Calculated properties

We ran r²SCAN on tetragonal ordered CdSe0.6Te0.4 (I-4m2) and found that its cell volume is 626.1 Å³ and its number of atoms in the cell is 20. We ran r²SCAN on orthorhombic Cu2Sc2O5 (Pna2_1) and found that its cell volume (36 atoms) is 403.6 Å³. When γ-MnS (P63mc) is calculated with r²SCAN, the unit cell volume (4 atoms) is 85.52 Å³. We ran r²SCAN on CsLuAu2Sb2 (P63/mmc) and found that its unit cell volume (12 atoms) is 362.3 Å³ and its volume per atom is 30.19 Å³.